Simulation summary

[r²SCAN] OsLi7O6 in P1: electron effective mass mn* (density of states) = 7.2 m₀, effective density of states in the conduction band at 300 K = 4.9e+20 cm⁻³, energy distance to the next-lowest conduction band with the same spin orientation = 0.09 eV, hole effective mass = 10 m₀, effective hole mass for density of states calculations = 10 m₀, effective DOS Nv (T = 300 K) = 8.4e+20 cm⁻³